DFT results

Within PBE+D3(BJ), Se5 Sn3 Ta1 Te3 [Pm] is found to have a unit cell volume of 324.2 Å³ and a number of formula units Z of 1.
Within DFT-PBEsol, Al1 Mo1 N2 [P3̄m1] is found to have a unit cell volume (4 atoms) of 36.43 Å³.
ordered In₀.₂₅Ga₀.₅Al₀.₂₅P [Pmm2] was studied in SCAN, where its unit cell volume (8 atoms) equals 172.2 Å³ and its volume per atom equals 21.52 Å³.
Within DFT-PBE, ordered Ta₀.₅Nb₀.₅As₀.₅P₀.₅ [Imm2] is found to have a unit cell volume of 134.4 Å³ and a number of atoms in the cell of 8.
Within MACE-MPA-0+D3(BJ) (machine-learned potential), O6 Sn1 Sr1 Ti2 [P4/mmm] is found to have a unit cell volume (Z = 1) of 120.5 Å³.
Ge1 Rb2 Se1 Te1 [P2₁/m] was studied in SevenNet-0 (machine-learned potential) (remark: doubtful: it relaxed to a cell whose proportions differ from the given one's by over 8%), where its unit cell volume equals 414.2 Å³ and its number of atoms in the cell equals 10.
Br4 Cs2 Mg1 [Pnma] was studied in HSEsol, where its unit cell volume (28 atoms) equals 1100 Å³ and its volume per atom equals 39.30 Å³.
B2 La1 Ru3 [P6/mmm] was studied in PET-MAD-S 1.6 (machine-learned potential), where its unit cell volume equals 81.89 Å³, its number of atoms in the cell equals 6 and its volume per atom equals 13.65 Å³.